Calculated properties

r²SCAN+rVV10 gives triclinic Cu₂Sn₂O₅ (P-1, No. 2) a mass density of 6.98 g/cm^3, a signed distance to the hull of all other phases (positive above) of 78 meV atom⁻¹, a cohesive energy (E_coh) of 4.67 eV per atom and a density of states at the Fermi level of 0.19 per eV per atom.